First-principles data

## Rb2CrBr6 in Fm-3m
r2SCAN+U+rVV10 results
hull distance: 57 meV atom⁻¹
DOS at E_F: 0.85 per eV per atom
bare electronic specific heat coefficient γ: 17.91 mJ/(mol K²)
density ρ: 4.28 g cm⁻³

## rhombohedral Ba2Pd6ZnSi in R-3m
r2SCAN results
hull distance: 65 meV atom⁻¹
E_coh per atom: 4.09 eV per atom
DOS at E_F: 0.08 per eV per atom
bare electronic specific heat coefficient γ: 1.9 mJ/(mol K²)
density ρ: 7.89 g cm⁻³